Simulation summary

r²SCAN+U ΔSCF, scaled to measurement run on tetragonal K4NaAlS4 [I-4] finished: estimated E_abs (Eu²⁺, lowest 4f→5d) = 1.60 eV